Computed values

Sr2Al2O5 [Ima2], O vacancy, site 8c at 0.01 0.75 0.25
functional: r²SCAN with HSE06 band edges
remark: further charges may be stable
ZPL energy for hole capture by the +1 charge state: 3.05 eV
E_rel (h⁺ capture at q = +1): 1.36 eV
⟨ħω⟩ (h⁺ capture, initial q = +1): 61 meV
lower bound on the Huang–Rhys factor S for hole capture in charge state +1: 22.4
classical activation barrier to radiationless hole capture at a centre of charge +1: 0.53 eV
PL band maximum ħω_max for radiative capture of a VBM hole in charge state +1: 1.70 eV

BaSc₂Si₃O₁₀ [#11], point defect Mg_Sc
functional: r²SCAN with HSE06 band edges
zero-phonon line for electron capture in charge state 0: 5.61 eV
Franck-Condon shift d_FC for capture of an electron by a center of charge 0: 1.09 eV
average phonon energy ⟨ħω⟩ for electron trapping at a defect of charge 0: 75 meV
lower bound on the Huang–Rhys factor S for electron capture in charge state 0: 14.5
classical energy barrier to non-radiative electron capture by the defect in charge state 0: 4.72 eV
emission peak energy for radiative electron capture in charge state 0: 4.53 eV

PtO₂N₂ [#166], point defect F_O
functional: r²SCAN+rVV10 with HSE06 band edges
zero-phonon line for electron capture in charge state +1: 1.94 eV
Franck-Condon shift d_FC for capture of an electron by a center of charge +1: 0.54 eV
average phonon energy ⟨ħω⟩ for electron trapping at a defect of charge +1: 44 meV
emission peak energy for radiative electron capture in charge state +1: 1.40 eV

Ta3N5 [Cmcm], Cr on Ta's site, site 8f at 0 0.13 0.56
functional: HSE06 hybrid DFT
zero-phonon line for electron capture in charge state -1: 1.22 eV
Franck-Condon shift d_FC for capture of an electron by a center of charge -1: 0.76 eV
average phonon energy ⟨ħω⟩ for electron trapping at a defect of charge -1: 72 meV
lower bound on the Huang–Rhys factor S for electron capture in charge state -1: 10.6
classical energy barrier to non-radiative electron capture by the defect in charge state -1: 0.07 eV

In₂(CN₂)₃ [#167], point defect V_In
functional: r²SCAN with HSE06 band edges
zero-phonon line for electron capture in charge state -2: 1.05 eV
Franck-Condon shift d_FC for capture of an electron by a center of charge -2: 0.90 eV
average phonon energy ⟨ħω⟩ for electron trapping at a defect of charge -2: 64 meV
lower bound on the Huang–Rhys factor S for electron capture in charge state -2: 14.0
classical energy barrier to non-radiative electron capture by the defect in charge state -2: 0.01 eV

SbOF₃ [#2], point defect O_F, 2i Wyckoff site with reduced coordinates (0.23, 0.56, 0.52)
functional: r²SCAN+rVV10 with HSE06 band edges
remark: further charges may be stable
zero-phonon line for electron capture in charge state 0: 2.60 eV
Franck-Condon shift d_FC for capture of an electron by a center of charge 0: 1.60 eV
average phonon energy ⟨ħω⟩ for electron trapping at a defect of charge 0: 54 meV
lower bound on the Huang–Rhys factor S for electron capture in charge state 0: 29.6
classical energy barrier to non-radiative electron capture by the defect in charge state 0: 0.16 eV
emission peak energy for radiative electron capture in charge state 0: 1.00 eV

Sr2Bi2O2S3 [C2/m], Eu on Bi's site
functional: r²SCAN with HSE06 band edges
ZPL energy for hole capture by the -1 charge state: 1.10 eV
E_rel (h⁺ capture at q = -1): 0.36 eV
PL band maximum ħω_max for radiative capture of a VBM hole in charge state -1: 0.74 eV

C₁₉H₁₃BrO₃S [#2], point defect V_Br
functional: r²SCAN+rVV10 with HSE06 band edges
ZPL energy for hole capture by the -1 charge state: 2.91 eV
E_rel (h⁺ capture at q = -1): 0.60 eV
⟨ħω⟩ (h⁺ capture, initial q = -1): 111 meV
classical activation barrier to radiationless hole capture at a centre of charge -1: 2.22 eV
PL band maximum ħω_max for radiative capture of a VBM hole in charge state -1: 2.31 eV
FWHM at 300 K of the luminescence from hole capture by a centre of charge -1: 0.62 eV

GeSb₄S₇ [#11], point defect S_Ge
functional: r²SCAN+rVV10 with HSE06 band edges
remark: further charges may be stable
zero-phonon line for electron capture in charge state +2: 1.01 eV
classical energy barrier to non-radiative electron capture by the defect in charge state +2: 0.01 eV

SrY₂O₄ [#62], point defect N_O, 4c site (0.29, 0.25, 0.82)
functional: r²SCAN with HSE06 band edges
remark: further charges may be stable
zero-phonon line for electron capture in charge state 0: 3.15 eV

monoclinic ZrO₂, point defect Nb_Zr
functional: r²SCAN with HSE06 band edges
ZPL energy for hole capture by the 0 charge state: 3.78 eV
E_rel (h⁺ capture at q = 0): 0.81 eV
⟨ħω⟩ (h⁺ capture, initial q = 0): 79 meV
lower bound on the Huang–Rhys factor S for hole capture in charge state 0: 10.2
classical activation barrier to radiationless hole capture at a centre of charge 0: 2.74 eV
PL band maximum ħω_max for radiative capture of a VBM hole in charge state 0: 2.97 eV

LaBi₃Se₆ [#11], point defect V_Se, 2e (0.57, 0.25, 0.4)
functional: r²SCAN+rVV10 with HSE06 band edges
remark: further charges may be stable
ZPL energy for hole capture by the -2 charge state: 0.82 eV
E_rel (h⁺ capture at q = -2): 0.32 eV
⟨ħω⟩ (h⁺ capture, initial q = -2): 12 meV
classical activation barrier to radiationless hole capture at a centre of charge -2: 0.20 eV
PL band maximum ħω_max for radiative capture of a VBM hole in charge state -2: 0.50 eV
FWHM at 300 K of the luminescence from hole capture by a centre of charge -2: 0.30 eV